Computed values

- AgMnP$_{2}$O$_{7}$ (space group P2$_{1}$/c, #14): r²SCAN+U 44 component of the elastic stiffness tensor in Voigt notation 64.1 GPa, 55 component of the elastic stiffness tensor in Voigt notation 24.7 GPa, 66 component of the elastic stiffness tensor in Voigt notation 30.0 GPa, 15 component of the elastic stiffness tensor in Voigt notation -6.5 GPa, 25 component of the elastic stiffness tensor in Voigt notation -8.8 GPa, 35 component of the elastic stiffness tensor in Voigt notation 8.1 GPa
- MgAgGa$_{14}$ (space group P4/mmm, #123): r²SCAN imaginary part of the interband dielectric function at 3 eV 6.0, imaginary part of the interband dielectric function at 5 eV 1.4
- Mg2MnNb2O8 (space group C2/c), at 600 K: r²SCAN+U third-order force as a percentage of the second-order force for classical thermal displacements 21, Γ$_{4ph}$ as a percentage of Γ$_{total}$ for heat-carrying phonons 12, 100 × κ$_{C}$/(κ$_{P}$ + κ$_{C}$) 32
- GaIrTeO$_{6}$ (space group P4$_{2}$nm, #102): HSE average volume per atom 10.7 Å³/atom
- RbLiZnF$_{6}$ (space group P312, #149), uniaxially strained by +1.5% along [0001]: PET-OMAD-S (machine-learned potential) minimum optical phonon frequency ω$_{min}$ at the Γ point (imaginary modes negative) 63.87 cm^-1
- ZrFeAl4 (space group Cmcm): r²SCAN theoretical bandgap 0.00 eV
- SrAu2InAl (space group I-4m2): r²SCAN (remark: metallic, and in good metals electrons carry most of the heat) Pugh's ratio B/G 3.28, longitudinal wave velocity 3.41 km/s, S-wave velocity V$_{S}$ 1.59 km/s, mean sound velocity v$_{m}$ 1.79 km/s, Debye temperature (Θ$_{D}$) 186 K, theoretical minimum κ$_{L}$ 0.45 W/(m·K)
- Ni(111)/PtSe$_{2}$ monolayer junction: r²SCAN+rVV10 with HSE06 band edges (remark: this method failed a lab check: a barrier's change between two contacts, against spectra) Schottky barrier Φ$_{n}$ 1.118 eV, Schottky barrier Φ$_{p}$ 0.623 eV
- MgNiCoO$_{4}$ (space group Imma, #74): r²SCAN+U ρ 5.04 g/cm3
- Co$_{4}$Ni (space group Immm, #71): PET-OMat-S (machine-learned potential) average volume per atom 10.8 Å³/atom
- PbAu$_{2}$F$_{8}$ (space group I422, #97): r²SCAN+SOC valence-band spin splitting Δ$_{v}$ 48 meV, valence-band linear Rashba/Dresselhaus spin-splitting coefficient 0.17 eV Å, spin splitting Δ$_{CB}$ 5 meV, spin-splitting parameter α of the conduction band 0.15 eV Å
- palladium(II) fluoride (space group P3$_{1}$21, #152): r²SCAN effective mass of electrons 3.20 m_e
- CuAu-I ordered InGaAs$_{2}$ (space group P$\bar{4}$m2, #115), complex formed by a Si dopant on an In site and H in an interstitial position, chemically ordered alloy: r²SCAN charge-state transition level (2+/0) referenced to the VBM 0.11 eV
- defect chalcopyrite cadmium indium telluride: GGA-PBE unit cell dimension a 6.407 Å, cell length c 12.701 Å; vs experiment: a = 6.205, c = 12.4 Å (thiogallate)
- Ti$_{10}$FeSb$_{5}$ (space group I422, #97): r²SCAN total magnetic moment per atom 0.00 μB per atom
- Mg$_{8}$Se$_{2}$S$_{5}$Cl$_{2}$ (space group Immm, #71): r²SCAN+rVV10 ρ 3.00 g/cm3, energy relative to competing phases 27 meV/atom, cohesive energy per atom 3.94 eV per atom
- YScInGa (space group F$\bar{4}$3m, #216): r²SCAN unscreened Drude plasma energy 3.86 eV, energy of the lowest-lying plasmon 13.29 eV, quasi-static Q$_{LSPR}$ (−ε$_{1}$/ε$_{2}$) at 633 nm 0.04, α$_{s}$ (opaque sample) 41 %, T$_{lum}$ (film thickness 10 nm) 18 %, average interband dielectric loss factor ε″ over the 800–2500 nm band 31
- Sr3Ca3SnS8 (space group R-3m): PET-OMAD-S (machine-learned potential) (remark: without LO-TO splitting) highest phonon wavenumber at q = 0 (without LO–TO splitting) 264 cm^-1
- HfSe3 (space group P21/m), electrons: r²SCAN+SOC (remark: The undoped crystal's own electrons and holes change the coefficient by 10 μV/K or more up to 10¹⁹ per cm³ at 600 K and up to 10²⁰ at 900 K, and the second set's often at heavier doping and lower temperature too. Those values hang on the gap, and on giving electrons and holes the same relaxation time. r2SCAN usually makes a gap too narrow. HSE06 gives these bands a gap of 0.79 eV) Seebeck coefficient at 600 K and a carrier concentration of 1e+18 cm⁻³ -310 uV/K, Seebeck coefficient at 600 K and a carrier concentration of 1e+19 cm⁻³ -433 uV/K, Seebeck coefficient at 600 K and a carrier concentration of 1e+20 cm⁻³ -262 uV/K, Seebeck coefficient at 600 K and a carrier concentration of 1e+21 cm⁻³ -96 uV/K
- Pbam PbZrO3(100) on P63/mmc MoS2(0001): r²SCAN+rVV10 with HSE06 band edges valence-band edge of PbZrO$_{3}$ above that of MoS$_{2}$ 0.138 eV, conduction-band edge of PbZrO$_{3}$ above that of MoS$_{2}$ 2.23 eV
- Ag2PdSn (space group F-43m): r²SCAN unscreened Drude plasma energy 7.44 eV, energy of the lowest-lying plasmon 2.15 eV, width of the transparent window on the high-energy side of the plasmon 0.00 eV, quasi-static Q$_{LSPR}$ (−ε$_{1}$/ε$_{2}$) at 633 nm 2.8, α$_{s}$ (opaque sample) 28 %, T$_{lum}$ (film thickness 10 nm) 63 %
- SrCaMgH$_{6}$ (space group P3m1, #156): N12 Debye temperature from elastic constants 588.7 K
- YScO$_{2}$S (space group P4mm, #99), CB electrons: r²SCAN+SOC peak relaxation-time-normalized power factor at 300 K 7.8 ×10¹⁰ W/(m K² s), peak relaxation-time-normalized power factor at 600 K 26 ×10¹⁰ W/(m K² s), peak relaxation-time-normalized power factor at 900 K 44 ×10¹⁰ W/(m K² s)
- Mg$_{2}$Rh (space group P$\bar{6}$2m, #189): r²SCAN L* 80, colour parameter a* 1, CIE b* 2, C* value in CIELAB color space 2
- sodium gallate (space group R$\bar{3}$m, #166), 300 K: r²SCAN lattice heat conductivity 12 W/(m·K), lattice thermal conductivity without isotope scattering 13 W/(m·K), κ$_{lat}$ (grain size 100 nm) 9.0 W/(m·K), phonon thermal diffusivity 3.9 mm²/s, C$_{V}$ per unit volume 3.21 MJ/(m³ K), heat-capacity-weighted relative anharmonic linewidth (% of phonon frequency) 2.3
- α-zirconium diantimonide: r²SCAN shear modulus 53.9 GPa, Young's modulus of elasticity 134 GPa, Poisson's coefficient ν 0.24, ρ 7.48 g/cm3, bulk modulus (K) 86.2 GPa, A$_{U}$ 0.07
- holmium dihydride (space group Fm$\bar{3}$m, #225): r²SCAN intraband plasma frequency 4.93 eV, √⟨v_F²⟩ 7.21 ×10⁵ m/s, electrical resistivity times electron MFP 14.7 ×10⁻¹⁶ Ω m²
- CaLa5Ir4 (space group C2/m): r²SCAN ρλ product along the least favorable axis 41.1 ×10⁻¹⁶ Ω m²
- La$_{6}$InSb$_{2}$Te$_{3}$ (space group C2/m, #12): r²SCAN+rVV10 abs(C$_{Q}$) for Sb 25.8 MHz, highest NQR transition frequency for Sb 7.72 MHz
- Ca4BiSbS (space group I4mm), holes: HSE06+SOC peak relaxation-time-normalized power factor at 300 K 3.2 ×10¹⁰ W/(m K² s), peak relaxation-time-normalized power factor at 600 K 9.7 ×10¹⁰ W/(m K² s), peak relaxation-time-normalized power factor at 900 K 17 ×10¹⁰ W/(m K² s)
- RbTiPo₂ (space group C2/c): r²SCAN+rVV10 E above hull 0.0 meV/atom, cohesive energy per atom 3.44 eV per atom, ρ 5.71 g/cm3, formation energy per atom including spin-orbit coupling -0.691 eV per atom
- In$_{3}$GaSb$_{4}$ (space group I$\bar{4}$2m, #121), neutral missing In atom (site 2 of 2), supercell size: 40 atoms, reference: pure elements: DFT-LDA (remark: doubtful: it includes the strain energy of another functional's geometry) E$_{form}$ 2.52 eV